{"compound": "NbTiAs2", "space_group": "P-3m1, trigonal", "method": "DFT-r2SCAN", "ρ × λ (worst axis) [×10⁻¹⁶ Ω m²]": 62.4}